PBEsol predicts that In2GaSb3 (Imm2) has a conventional cell volume of 390.4 Å³ and a number of atoms in the cell of 12.